formula & space group & case & method & net magnetic moment [μB/atom] \\
\hline
K2NaCrF6 & Fm-3m & (110) surface, 5.8 Å film & DFT (PBEsol) & 0.30 \\
BaVNiAs2 & I-4m2 & 120° spin spiral & DFT (PBEsol) & 0.00 \\